Compound, Symmetry, Functional, Remark, Result
Sc2AsTe, P6_3/mmc, DFT (r2SCAN), -, M_tot per f.u. 0.00 Bohr magnetons
MnFe5Co2, I4/mmm, LAK, another spin order may be lower, net moment per formula unit 19.86 μB
TiVC2, P63/mmc, DFT (r2SCAN), -, total magnetic moment per formula unit 0.62 μB
NaSi2N3, Imm2, hybrid DFT (HSE06), -, net magnetic moment 0.00 μB/formula unit
Nb4MoSb4, I4/m, DFT (r2SCAN), -, net moment per formula unit 0.00 μB
Zr3Co4Si4, I4/mmm, DFT (r2SCAN), -, magnetic moment per formula unit 0.00 μB
CaCu3Pt4O12, Im-3, DFT (r2SCAN), -, M_tot per f.u. 0.00 Bohr magnetons
Na3NbO4 (sodium orthoniobate), C2, r2SCAN+rVV10, -, magnetic moment 0.00 μB per formula unit
Al3B8, P6/mmm, DFT (r2SCAN), -, magnetic moment per formula unit 0.00 μB
Th3U2Pd2Pt13, P4/mmm, r2SCAN+rVV10, the magnetic order is undecided, total magnetic moment 4.82 μB/formula unit
RhTe2 (rhodium ditelluride), R-3m, DFT (r2SCAN), -, total spin moment 0.00 μB per formula unit
LiCa24Mg7O32, Fmmm, r2SCAN0, -, net moment 0.00 μB/formula unit